Simulation summary

Task: estimate the r2SCAN result for hexagonal Cu9Mg2Gd (No. 194).
Answer: conventional cell volume (24 atoms) 343.7 Å³ and volume per atom 14.32 Å³

Task: estimate the r2SCAN result for monoclinic NpAg2O4 (No. 12).
Answer: conventional cell volume (14 atoms) 207.6 Å³ and volume per atom 14.83 Å³

Q: What does WC give for zincblende MgS?
A: The conventional cell volume is 180.6 Å³, the number of atoms in the cell is 8 and the volume per atom is 22.58 Å³.

Task: estimate the SevenNet-l3i5 (machine-learned potential) result for VNiP (F-43m).
Answer: conventional cell volume (12 atoms) 156.6 Å³ and volume per atom 13.05 Å³

Task: estimate the vdW-DF-C09 result for cubic NaPF6 (No. 225).
Answer: conventional cell volume 457.2 Å³ and number of formula units Z 4

Q: What does HSEsol give for monoclinic AlBeMgCuS4 (No. 7)?
A: The conventional cell volume (16 atoms) is 288.0 Å³.

Q: What does PBEsol give for orthorhombic GaAu3La4 (No. 25)?
A: The conventional cell volume is 213.0 Å³ and the number of formula units Z is 1.

Task: estimate the r2SCAN+SOC result for tetragonal PdLaSiN (No. 129).
Answer: conventional cell volume 133.9 Å³, number of formula units Z 2 and volume per atom 16.73 Å³

Task: estimate the r2SCAN result for hexagonal AuTi4C2As (No. 187).
Answer: conventional cell volume (8 atoms) 108.9 Å³

Q: What does vdW-DF-cx+U give for half-Heusler PdErSb?
A: The conventional cell volume (12 atoms) is 273.6 Å³.

Task: estimate the r2SCAN result for orthorhombic MgNbTi (No. 44).
Answer: conventional cell volume 110.9 Å³, number of formula units Z 2 and volume per atom 18.48 Å³

Task: estimate the PBEsol result for monoclinic ZnHg3S4 (No. 8).
Answer: conventional cell volume (16 atoms) 378.5 Å³

Task: estimate the r2SCAN+rVV10 result for triclinic CuSb6O16S2 (No. 2).
Answer: conventional cell volume 363.0 Å³ and number of atoms in the cell 25

Q: What does r2SCAN+rVV10 give for rhombohedral CuK5Sb2 (No. 166)?
A: The conventional cell volume (hexagonal axes, 24 atoms) is 838.1 Å³ and the volume per atom is 34.92 Å³.

Q: What does r2SCAN+D3(BJ) give for trigonal In2PAs (No. 156)?
A: The conventional cell volume is 106.6 Å³ and the number of formula units Z is 1.

Q: What does optB86b-vdW give for Ga2SiO5 (Pnnm)?
A: The conventional cell volume (32 atoms) is 379.8 Å³.

Q: What does HSE06 give for tetragonal IrFeO4 (No. 109)?
A: The conventional cell volume (Z = 4) is 251.5 Å³.

Task: estimate the r2SCAN+rVV10 result for orthorhombic InB2N3 (No. 42).
Answer: conventional cell volume 259.6 Å³, number of atoms in the cell 24 and volume per atom 10.82 Å³

Task: estimate the r2SCAN+rVV10 result for orthorhombic GaPrO3.
Answer: conventional cell volume (20 atoms) 232.4 Å³

Task: estimate the r2SCAN result for Ca2LaGe2Si2 (P-4m2).
Answer: conventional cell volume 165.1 Å³ and number of atoms in the cell 7

Q: What does HSEsol give for InTi2C MAX phase?
A: The conventional cell volume (Z = 2) is 115.9 Å³.

Q: What does r2SCAN give for monoclinic Ta4NaO8 (No. 8)?
A: The conventional cell volume (78 atoms) is 945.4 Å³.

Q: What does PET-OMat-S (machine-learned potential) give for orthorhombic AlInPSb (No. 25)?
A: The conventional cell volume is 111.9 Å³ and the number of atoms in the cell is 4.

Q: What does r2SCAN give for orthorhombic Ni4GeAs (No. 62)?
A: The conventional cell volume (Z = 4) is 286.3 Å³.